DFT results

Within r2SCAN, Zn2SnGeAs4 in I-4 (at 300 K) is found to have a lattice thermal conductivity of 16 W m⁻¹ K⁻¹, a phonon thermal conductivity of the isotopically pure crystal of 16 W m⁻¹ K⁻¹, a phonon thermal conductivity for a grain size of 100 nm of 6.2 W m⁻¹ K⁻¹, a lattice thermal diffusivity α$_{L}$ of 9.6 mm²/s, a C$_{V}$ per unit volume of 1.63 MJ/(m³ K) and a heat-capacity-weighted relative anharmonic linewidth (% of phonon frequency) of 0.86.
Cd1 Ge2 Mg1 P4 in I$\bar{4}$ (at 600 kelvin) was studied in r2SCAN, where its lattice thermal conductivity equals 6.1 W m⁻¹ K⁻¹, its phonon thermal conductivity of the isotopically pure crystal equals 6.2 W m⁻¹ K⁻¹, its phonon thermal conductivity for a grain size of 100 nm equals 3.0 W m⁻¹ K⁻¹, its lattice thermal diffusivity α$_{L}$ equals 3.4 mm²/s, its C$_{V}$ per unit volume equals 1.80 MJ/(m³ K) and its heat-capacity-weighted relative anharmonic linewidth (% of phonon frequency) equals 1.7.
Within r2SCAN, Te4 Ti5 in I4/m (at 600 kelvin) (remark: These force constants put the top of the spectrum at 262 cm⁻¹, where frozen waves give 276, so the fit is doubtful) is found to have a lattice thermal conductivity of 1.4 W m⁻¹ K⁻¹, a phonon thermal conductivity of the isotopically pure crystal of 1.5 W m⁻¹ K⁻¹, a phonon thermal conductivity for a grain size of 100 nm of 1.2 W m⁻¹ K⁻¹, a lattice thermal diffusivity α$_{L}$ of 0.82 mm²/s, a C$_{V}$ per unit volume of 1.76 MJ/(m³ K) and a heat-capacity-weighted relative anharmonic linewidth (% of phonon frequency) of 5.0.
Within r2SCAN+rVV10, AgCuIn2Te4 in I-42m (at 300 K) is found to have a lattice thermal conductivity along the a axis of 3.1 W m⁻¹ K⁻¹, a κ$_{ph}$ ∥ b of 3.1 W m⁻¹ K⁻¹ and a lattice thermal conductivity along the c axis of 2.8 W m⁻¹ K⁻¹.
Mg2SnSiAs4 in I-4 (at 600 K) was studied in r2SCAN+rVV10, where its lattice thermal conductivity along the a axis equals 6.0 W m⁻¹ K⁻¹, its κ$_{ph}$ ∥ b equals 6.0 W m⁻¹ K⁻¹ and its lattice thermal conductivity along the c axis equals 6.0 W m⁻¹ K⁻¹.
Within r2SCAN, K1 O3 Sb1 in R$\bar{3}$ (at 300 kelvin) is found to have a lattice thermal conductivity along the a axis of 8.2 W m⁻¹ K⁻¹, a κ$_{ph}$ ∥ b of 8.2 W m⁻¹ K⁻¹ and a lattice thermal conductivity along the c axis of 2.7 W m⁻¹ K⁻¹.
H2 O2 Zn1 in P2$_{1}$2$_{1}$2$_{1}$ (at 300 kelvin) was studied in r2SCAN, where its lattice thermal conductivity equals 6.0 W m⁻¹ K⁻¹, its phonon thermal conductivity of the isotopically pure crystal equals 6.1 W m⁻¹ K⁻¹, its phonon thermal conductivity for a grain size of 100 nm equals 3.5 W m⁻¹ K⁻¹, its lattice thermal diffusivity α$_{L}$ equals 2.7 mm²/s, its C$_{V}$ per unit volume equals 2.20 MJ/(m³ K) and its heat-capacity-weighted relative anharmonic linewidth (% of phonon frequency) equals 2.7.
Within r2SCAN, double perovskite La$_{2}$MgGeO$_{6}$ (at 300 kelvin) is found to have a lattice thermal conductivity along the a axis of 2.6 W m⁻¹ K⁻¹, a κ$_{ph}$ ∥ b of 2.6 W m⁻¹ K⁻¹ and a lattice thermal conductivity along the c axis of 3.6 W m⁻¹ K⁻¹.
F6 Mg1 Pd1 in P$\bar{3}$1c (at 300 kelvin) was studied in r2SCAN, where its lattice thermal conductivity equals 7.6 W m⁻¹ K⁻¹, its phonon thermal conductivity of the isotopically pure crystal equals 7.6 W m⁻¹ K⁻¹, its phonon thermal conductivity for a grain size of 100 nm equals 5.4 W m⁻¹ K⁻¹, its lattice thermal diffusivity α$_{L}$ equals 2.7 mm²/s, its C$_{V}$ per unit volume equals 2.82 MJ/(m³ K) and its heat-capacity-weighted relative anharmonic linewidth (% of phonon frequency) equals 1.7.
Hf1 O6 Si2 in C2/c (at 600 kelvin) was studied in r2SCAN, where its lattice thermal conductivity along the a axis equals 4.4 W m⁻¹ K⁻¹, its κ$_{ph}$ ∥ b equals 4.5 W m⁻¹ K⁻¹ and its lattice thermal conductivity along the c axis equals 6.7 W m⁻¹ K⁻¹.
Cu2 La1 O4 in C2/c (at 300 kelvin) was studied in r2SCAN, where its lattice thermal conductivity along the a axis equals 12 W m⁻¹ K⁻¹, its κ$_{ph}$ ∥ b equals 13 W m⁻¹ K⁻¹ and its lattice thermal conductivity along the c axis equals 12 W m⁻¹ K⁻¹.
La2 O4 Se1 Si1 in Pbcm (at 600 kelvin) was studied in r2SCAN, where its lattice thermal conductivity equals 1.3 W m⁻¹ K⁻¹, its phonon thermal conductivity of the isotopically pure crystal equals 1.3 W m⁻¹ K⁻¹, its phonon thermal conductivity for a grain size of 100 nm equals 1.2 W m⁻¹ K⁻¹, its lattice thermal diffusivity α$_{L}$ equals 0.55 mm²/s, its C$_{V}$ per unit volume equals 2.34 MJ/(m³ K) and its heat-capacity-weighted relative anharmonic linewidth (% of phonon frequency) equals 3.8.